{"compound": "full-Heusler Ba₂AuSb", "method": "PBEsol", "unit cell volume (16 atoms) [Å³]": 537.2}
{"compound": "C20H30N4O10", "space_group": "P-1", "method": "r²SCAN+rVV10", "unit cell volume [Å³]": 540.2, "number of atoms in the cell": 64}
{"compound": "TiPtNiHg", "space_group": "I4̄m2", "method": "BEEF-vdW", "unit cell volume (Z = 2) [Å³]": 126.8, "volume per atom [Å³]": 15.85}
{"compound": "ZrNb₂N", "space_group": "P4/nmm", "method": "HSE12s", "unit cell volume (8 atoms) [Å³]": 121.5, "volume per atom [Å³]": 15.19}
{"compound": "Eu(OH)3", "space_group": "P63/m", "method": "r²SCAN+rVV10", "unit cell volume (14 atoms) [Å³]": 125.3}
{"compound": "Al(NH₃)PO₄", "space_group": "P3", "method": "r²SCAN+rVV10", "unit cell volume [Å³]": 114.5, "number of atoms in the cell": 10, "volume per atom [Å³]": 11.45}
{"compound": "Pb2SiGe3", "space_group": "P3m1", "method": "HSE06", "unit cell volume [Å³]": 168.1, "number of atoms in the cell": 6, "volume per atom [Å³]": 28.01}
{"compound": "GaAlSbSe", "space_group": "P3̄m1", "method": "r²SCAN+rVV10", "unit cell volume (8 atoms) [Å³]": 214.3}
{"compound": "Lu3O4I", "space_group": "Cmcm", "method": "r2SCAN", "unit cell volume [Å³]": 535.7, "number of atoms in the cell": 32, "volume per atom [Å³]": 16.74}
{"compound": "ScGaN₂", "space_group": "P3̄m1", "method": "PBEsol", "unit cell volume [Å³]": 123.8, "number of formula units Z": 3}
{"compound": "hexagonal close-packed Ru", "method": "GFN1-xTB (tight binding)", "unit cell volume [Å³]": 28.11, "number of atoms in the cell": 2}
{"compound": "Sr₃CaHf₄Sb₈", "space_group": "R3̄m", "method": "r2SCAN", "unit cell volume (hexagonal axes) [Å³]": 1420, "number of formula units Z": 3}
{"compound": "WN", "space_group": "I4₁md", "method": "HSE06", "unit cell volume [Å³]": 80.17, "number of atoms in the cell": 8}
{"compound": "rock-salt SiC", "space_group": "Fm3̄m", "method": "GFN1-xTB (tight binding)", "unit cell volume [Å³]": 73.89, "number of formula units Z": 4, "volume per atom [Å³]": 9.236}
{"compound": "beta′-AgCd", "method": "PBE", "unit cell volume (Z = 1) [Å³]": 38.62}
{"compound": "MgCd₂Te₃", "space_group": "Cc", "method": "r²SCAN+rVV10", "unit cell volume [Å³]": 820.1, "number of formula units Z": 4}